Within DFT (LDA), Cu3SnO4 (I4mm) (remark: doubtful: it includes the strain energy of another functional's geometry) is found to have an energy of mixing from SnO and CuO in the P4/nmm structure of 53.26 meV/atom.